Calculated properties

r2SCAN+rVV10 predicts that SrPbI4 in Imma has a total spin moment of 0.00 μB/formula unit.

r2SCAN+U predicts that AgNiCoF6 in P42/m has a magnetic moment of 0.00 μB/formula unit.